Calculated properties

Task: estimate the DFT-r2SCAN result for the (110) surface of cubic NpAl₂ (space group #227) (top layer Al, then NpAl).
Answer: work function 4.21 eV

Q: What does DFT-r2SCAN give for the (0001) surface of Ti₅Al₂C₃ MAX phase (top layer Ti, then C)?
A: The work function is 4.73 eV.

Task: estimate the r2SCAN+rVV10 result for the (010) surface of orthorhombic ThCu₅Sn (space group #62).
Answer: work function 4.06 eV

Q: What does DFT-r2SCAN give for the (103) surface of tetragonal YPt₅Al₂ (space group #139) (top layer Pt, then Y)?
A: The work function is 3.57 eV.

Q: What does DFT-r2SCAN give for the (100) surface of Heusler MgNi₂Sn (top layer 2 Ni, then MgSn)?
A: The work function is 4.51 eV.

Task: estimate the DFT-r2SCAN result for the (112̄1) surface of hexagonal ThFeCo₄ (space group #187).
Answer: work function 3.82 eV

Q: What does DFT-r2SCAN give for the (001) surface of alpha-iron tetraphosphide (top layer 2 P, then Fe)?
A: The work function is 4.96 eV.

Task: estimate the DFT-PBEsol result for the (001) surface of LaIr4Ge6 (space group I-42m) (4.5 Å film).
Answer: work function 4.82 eV

Task: estimate the DFT-r2SCAN result for the (011̄2) surface of rhombohedral Sr₇Nb₆O₂₁ (space group #148) (top layer a half layer of O, then SrO).
Answer: work function 2.30 eV

Task: estimate the DFT-r2SCAN result for the (111) surface of cubic Y₆Al₂O (space group #225) (top layer a half layer of O, then Y₃Al).
Answer: work function 3.42 eV

Q: What does DFT-r2SCAN give for the (301) surface of orthorhombic Ga₂Al₇ (space group #71)?
A: The work function is 4.13 eV.

Task: estimate the DFT-r2SCAN result for the (110) surface of CaNiGa3 (space group I4mm) (no spin).
Answer: work function 3.66 eV

Q: What does HISS+SOC give for the (110) surface of cubic LiScPdSn (space group #216) (6.8 Å slab) (remark: doubtful)?
A: The work function is 2.84 eV.

Q: What does DFT-r2SCAN give for the (112) surface of tetragonal YPdPtSi₂ (space group #129) (top layer PtSi, then Y₂Pd₂Si₂)?
A: The work function is 4.22 eV.

Task: estimate the DFT-r2SCAN result for the (001) surface of monoclinic SrMg₁₁Ag (space group #12) (top layer SrMg₂, then 2 Mg).
Answer: work function 3.15 eV

Q: What does DFT-r2SCAN give for the (110) surface of cubic hafnium dodecaboride (HfB₁₂) (space group #225) (top layer HfB₂, then 5 B)?
A: The work function is 4.38 eV.

Task: estimate the DFT-r2SCAN result for the (310) surface of Ti3ON3 (space group I-43m).
Answer: work function 3.77 eV

Q: What does DFT-PBEsol give for the (110) surface of Ag7Cu (space group P4/mmm) (8.1 Å film)?
A: The work function is 4.29 eV.

Task: estimate the DFT-r2SCAN result for the (103) surface of Sr3Ru2O7 (space group I4/mmm) (ending in O over Sr and RuO).
Answer: work function 2.90 eV

Task: estimate the DFT-HSE06 result for the (001) surface of BaIr4Ge6 (space group I-42m) (13.4 Å film).
Answer: work function 3.93 eV

Q: What does DFT-HSE06 give for the (110) surface of cubic Ba₂SrCa (space group #216) (9.9 Å slab)?
A: The work function is 2.47 eV.

Q: What does DFT-PBEsol give for the (001) surface of CuPtSb (space group Cmce) (9.7 Å film)?
A: The work function is 4.73 eV.

Task: estimate the DFT-r2SCAN result for the (211) surface of orthorhombic LaMg₄Ni (space group #51) (spin polarisation off).
Answer: work function 3.46 eV

Task: estimate the DFT-PBEsol result for the (112̄) surface of triclinic Ni₇PdSi₈ (space group #2) (spin polarisation off).
Answer: work function 5.06 eV